We ran r²SCAN on Ca3Au5Zn6 (Pmmn) and found that its resistivity–mean free path product along the worst axis is 29.2 ×10⁻¹⁶ Ω m².